Computed values

GGA-PBEsol predicts that GaP has a cell volume V of 160.8 Å³ and a number of atoms in the cell of 8. GGA-PBE gives Ta2RhB2 (P4/mbm) a unit-cell volume of 119.6 Å³, a number of atoms in the cell of 10 and a volume per atom of 11.96 Å³.